First-principles data

With r2SCAN+rVV10, we obtain for a-Si0.54B0.31P0.15Ox (remark: a learned potential made the glass; this method failed its lab check; its conductivities tend to be low) a harmonic (Allen-Feldman) thermal conductivity at 600 K of 0.930 W m⁻¹ K⁻¹. With r2SCAN+rVV10, we obtain for amorphous hafnium barium silicon zirconium oxynitride (Hf0.5Ba0.24Si0.18Zr0.08O1.237N0.349) (remark: a learned potential made the glass; this method failed its lab check; its conductivities tend to be low) a harmonic (Allen-Feldman) thermal conductivity at 600 K of 0.663 W m⁻¹ K⁻¹. With r2SCAN+rVV10, we obtain for a-Si0.63La0.37Ox (remark: a learned potential made the glass; this method failed its lab check; its conductivities tend to be low) a harmonic (Allen-Feldman) thermal conductivity at 100 K of 0.343 W m⁻¹ K⁻¹, a harmonic (Allen-Feldman) thermal conductivity at 150 K of 0.449 W m⁻¹ K⁻¹, a harmonic (Allen-Feldman) thermal conductivity at 200 K of 0.523 W m⁻¹ K⁻¹, a harmonic (Allen-Feldman) thermal conductivity at 250 K of 0.576 W m⁻¹ K⁻¹, a harmonic (Allen-Feldman) thermal conductivity at 400 K of 0.670 W m⁻¹ K⁻¹ and a harmonic (Allen-Feldman) thermal conductivity at 500 K of 0.705 W m⁻¹ K⁻¹. With r2SCAN+rVV10, we obtain for amorphous Si30Te50Se20 (remark: a learned potential made the glass; this method failed its lab check; its conductivities tend to be low) a harmonic (Allen-Feldman) thermal conductivity at 600 K of 0.122 W m⁻¹ K⁻¹.